[DFT (r2SCAN)] rock-salt ScS in Fm-3m, +2.4% uniaxial strain along [110]: minimum optical phonon frequency ω_min at the Γ point (imaginary modes negative) = 302.9 1/cm
[HSEsol] V₃Cu in Cmmm: minimum optical phonon frequency ω_min at the Γ point (imaginary modes negative) = 83.30 1/cm
[DFT (PBEsol)] InTaF₆ in Fm3̄m: minimum optical phonon frequency ω_min at the Γ point (imaginary modes negative) = -29.66 1/cm, relative permittivity εr (electronic contribution, averaged over directions) = 2.128, static refractive index n(0) averaged over directions = 1.459, extraordinary minus ordinary refractive index = 0.000
[DFT (r2SCAN)] Cs2SnHgCl6 in R-3, on the lattice of Cs2SnHgBr6: minimum optical phonon frequency ω_min at the Γ point (imaginary modes negative) = -72.10 1/cm
[rVV10] SiCl₃Br in Pmn2₁: minimum optical phonon frequency ω_min at the Γ point (imaginary modes negative) = 31.61 1/cm
[hybrid DFT (HSE06)] Lu₂CuAl₃ in Cm: minimum optical phonon frequency ω_min at the Γ point (imaginary modes negative) = 61.73 1/cm
[MACE-MPA-0 (machine-learned potential)] Pb₃Si₂C₃ in Fmm2 (remark: doubtful: it relaxed to a cell whose proportions differ from the given one's by over 8%): minimum optical phonon frequency ω_min at the Γ point (imaginary modes negative) = -120.5 1/cm
[DFT (PBEsol)] Cu₂ZnGeSe₂Te₂ in Fmm2: minimum optical phonon frequency ω_min at the Γ point (imaginary modes negative) = 52.70 1/cm, orientation-averaged phonon thermal conductivity at room temperature = 6.770 W/m-K, direction-averaged lattice contribution to the thermal conductivity at room temperature with every element isotopically pure = 6.892 W/m-K
[HSEsol] Cr2Mn3Al in P4/mmm, +3% biaxial strain in the (001) plane: minimum optical phonon frequency ω_min at the Γ point (imaginary modes negative) = 101.6 1/cm
[DFT (PBEsol)] MnCo4Pd4 in I4/mmm: minimum optical phonon frequency ω_min at the Γ point (imaginary modes negative) = 101.1 1/cm
[HSE12s] Ru₂NiAl₃ in P3̄m1, at 2.5 GPa: minimum optical phonon frequency ω_min at the Γ point (imaginary modes negative) = 213.9 1/cm
[DFT (r2SCAN)] CuPN₂ in I4̄2d, -3.6% [001] uniaxial strain, lateral dimensions fixed: minimum optical phonon frequency ω_min at the Γ point (imaginary modes negative) = 119.4 1/cm, relative permittivity εr (electronic contribution, averaged over directions) = 6.024, static refractive index n(0) averaged over directions = 2.454, extraordinary minus ordinary refractive index = -0.052
[PET-OMAD-S (machine-learned potential)] K₂CdSnI₆ in R3: minimum optical phonon frequency ω_min at the Γ point (imaginary modes negative) = 29.67 1/cm
[hybrid DFT (HSE06)] Ca₆Te₂Se₃ in C2/m: minimum optical phonon frequency ω_min at the Γ point (imaginary modes negative) = 70.13 1/cm
[GFN1-xTB (tight binding)] Sn3Ge8Si in P3m1: minimum optical phonon frequency ω_min at the Γ point (imaginary modes negative) = 25.52 1/cm
[DFT (r2SCAN)] MnInAl₂ in I4/mmm (remark: doubtful): minimum optical phonon frequency ω_min at the Γ point (imaginary modes negative) = 104.8 1/cm
[DFT (PBEsol)] BeAg2TiSe4 in I-4, at 1 GPa: minimum optical phonon frequency ω_min at the Γ point (imaginary modes negative) = 24.68 1/cm, relative permittivity εr (electronic contribution, averaged over directions) = 10.54, static refractive index n(0) averaged over directions = 3.246
[DFT (r2SCAN)] HgZnSeS in Cc, [010] axis strained uniaxially by -2.4%: minimum optical phonon frequency ω_min at the Γ point (imaginary modes negative) = 31.19 1/cm
[DFT (r2SCAN)] BeO in P42/mnm, +2.4% biaxial strain in the (100) plane: minimum optical phonon frequency ω_min at the Γ point (imaginary modes negative) = 198.4 1/cm, orientation-averaged phonon thermal conductivity at room temperature = 146.5 W/m-K, basal-plane (⊥ c) lattice thermal conductivity at room temperature = 116.2 W/m-K, c-axis lattice thermal conductivity at room temperature = 207.1 W/m-K, direction-averaged lattice contribution to the thermal conductivity at room temperature with every element isotopically pure = 147.6 W/m-K; vs experiment: unstrained BeO (P63mc): thermal conductivity 220 W/(m K); unstrained BeO (bromellite, P63mc): thermal conductivity 370 W/(m K) (in the basal plane); unstrained BeO (wurtzite, P63mc): thermal conductivity 250 W/(m K) (ceramic)
[PET-OMAD-S+D3(BJ) (machine-learned potential)] Bi3S3O2 in I4/mmm, -3% uniaxial strain along [100]: minimum optical phonon frequency ω_min at the Γ point (imaginary modes negative) = 12.18 1/cm
[DFT (PBEsol)] Cd4HgSTe4 in R3m: minimum optical phonon frequency ω_min at the Γ point (imaginary modes negative) = 17.95 1/cm
[PET-OMat-S (machine-learned potential)] Ti₂VSi₃ in Amm2, (100) plane strained biaxially by +0.8%: minimum optical phonon frequency ω_min at the Γ point (imaginary modes negative) = 145.3 1/cm
[DFT (r2SCAN)] antiperovskite Mn₃ZnN: minimum optical phonon frequency ω_min at the Γ point (imaginary modes negative) = 156.7 1/cm
[DFT (PBEsol)] Si₆GeC₅ in P31m: minimum optical phonon frequency ω_min at the Γ point (imaginary modes negative) = 176.6 1/cm